* RbGa₃I₄ in Cmmm, No. 65: r²SCAN+rVV10 avg. Bader charge (Rb) 0.80 e, avg. Bader charge (Ga) 0.57 e, avg. Bader charge (I) -0.62 e
* AgSbOS in P2₁, No. 4: r²SCAN VB1–VB2 splitting 0.00 eV
* YSc2Rh3 in P4/mmm: r²SCAN σ_abs/V for a small spherical nanoparticle in water at λ = 400–700 nm 23 μm²/μm³, σ_abs/V for a small spherical nanoparticle in water at λ = 700–1350 nm 6.0 μm²/μm³
* Ga₂Al₂As₂O₉ in Pbam, No. 55, at 300 kelvin: r²SCAN third- to second-order force ratio F3/F2 in percent at classical thermal displacements 13
* FeNiSi in Pnma: r²SCAN logarithmic volume derivative of the magnetic moment 1.21, K 167 GPa
* BaIn₂Se₄ in Fddd, No. 70, substitutional nitrogen impurity at the selenium site, Wyckoff site 32h, x = 0.0, y = 0.09, z = 0.25: HSE (0/-) defect level above the top of the valence band 0.97 eV, (0/-) defect level below the bottom of the conduction band 1.70 eV
* AgZnGa in I4mm, No. 107: r²SCAN 4p-projected electron count per Ga site in the occupied bands 2.7, occupied Ga 4p band centre relative to EF -3.72 eV
* Ga₂AsN in P4̄m2, No. 115: r²SCAN atomic volume 16.5 Å³/atom
* HoIrSn in P6̄2m, No. 189: r²SCAN Ir–Sn nearest-neighbor distance 2.75 Å, Ho–Ir nearest-neighbor distance 2.98 Å
* LiAlCr4S8 in F-43m: r²SCAN E above hull 0.0 meV/atom, cohesive energy 4.24 eV/atom, density 3.30 g cm⁻³
* CaGa₂Se₄ in Fddd, No. 70: r²SCANh static εr 11.1
* TiCuSn in P6₃mc, No. 186: r²SCAN 3d-projected electron count per Ti site in the occupied bands 3.0, occupied Ti 3d band centre relative to EF -1.76 eV, 3d-projected electron count per Cu site in the occupied bands 9.7, occupied Cu 3d band centre relative to EF -3.85 eV, 5s-projected electron count per Sn site in the occupied bands 1.4, occupied Sn 5s band centre relative to EF -8.59 eV
* Ti2O3 in Ia-3: PBEsol+DMFT highest long-lived on-site d-electron moment in the paramagnetic (PM) phase 0.650 Bohr magnetons, largest instantaneous d-shell magnetic moment 1.377 Bohr magnetons, ratio of the quasiparticle effective mass to the band mass 2.285
* CoRuP₂ in Pmn2₁, No. 31, (001) surface plane, NM calculation: r²SCAN E_surf 1.63 J/m²
* MgMnPd₂ in P4/mmm, No. 123: r²SCAN D(EF) 0.28 per eV per atom
* tetragonal zircon BiVO₄, (301) surface plane: r²SCAN E_surf 0.45 J/m²
* Au on InAlAs2(110): r²SCAN with HSE06 band edges (remark: this method failed a lab check: a barrier's change between two contacts on one III–V crystal; this method failed a lab check: a barrier's change between two nitrides or other such compounds on Si or Ge) n-type barrier height 0.76 eV, p-type barrier height 0.60 eV
* TaVIr₂ in P4/mmm, No. 123: r²SCAN imaginary part of the interband dielectric function at 0.5 eV 71, imaginary part of the interband dielectric function at 0.75 eV 31, imaginary part of the interband dielectric function at 1 eV 27, imaginary part of the interband dielectric function at 1.25 eV 25, imaginary part of the interband dielectric function at 1.5 eV 26, imaginary part of the interband dielectric function at 2 eV 21
* single-layer tungsten diselenide/copper (111) interface: r²SCAN+rVV10 with HSE06 band edges (remark: this method failed a lab check: a barrier's change between two contacts, against spectra) n-type barrier height 0.633 eV, p-type barrier height 1.116 eV
* TiNi₆Cu in P4/mmm, No. 123: r²SCAN elastic constant C11 347 GPa, elastic constant C12 97.9 GPa, elastic constant C13 174 GPa, elastic constant C33 282 GPa, elastic constant C44 136 GPa, elastic constant C66 60.1 GPa
* alpha-Al₂O₃ in R3̄c, No. 167, substitutional germanium impurity at the aluminum site neighboring a substitutional hafnium impurity at the aluminum site: r²SCAN (2+/0) defect level above the top of the valence band 3.90 eV, (0/-) defect level above the top of the valence band 5.93 eV, (-/2-) defect level above the top of the valence band 6.23 eV
* Y₃MnCo₃ in C2/m, No. 12: r²SCAN 4d-projected local density of states at the Fermi level per eV per yttrium atom 0.22, 3d-projected local density of states at the Fermi level per eV per manganese atom 0.17, 3d-projected local density of states at the Fermi level per eV per cobalt atom 0.26
* PdSbAs in P2₁3, No. 198: r²SCAN R at λ = 450 nm 59 %, R at λ = 550 nm 61 %, R at λ = 633 nm 59 %, R at λ = 650 nm 59 %
* Th3PN3 in R3m, temperature: 300: Boltzmann equation in r²SCAN average κL at room temperature (BTE, r2SCAN) 8.69 W/m-K, κ_lat along the lowest-conductivity axis (T = 300 K, BTE, r²SCAN) 5.58 W/m-K, r2SCAN Boltzmann-transport lattice thermal conductivity anisotropy (highest/lowest direction) at room temperature 1.84, ⟨Γ/ω⟩ (phonon BTE, r2SCAN, 300 K) 2.05 %, coherence fraction κC/(κP + κC) at room temperature from r2SCAN BTE calculations 1.54 %